B2 Ge1 Ni2 O6(0001) surface [R-3, rhombohedral], half a plane of Ge termination above BO3; r2SCAN+U+rVV10; onset of empty surface states below the bulk CB edge 0.50 eV; directionally averaged tensile surface stress 0.7 N/m
La2 O6 Sn1 Zn1(11-20) surface [R-3, rhombohedral], 2 O termination above O; DFT-r2SCAN; onset of empty surface states below the bulk CB edge 0.96 eV; directionally averaged tensile surface stress 1.8 N/m
P4 S13 V2(011) surface [P-1, triclinic], 2 S termination above 2 S and S; r2SCAN+rVV10; onset of empty surface states below the bulk CB edge 0.24 eV; directionally averaged tensile surface stress 0.1 N/m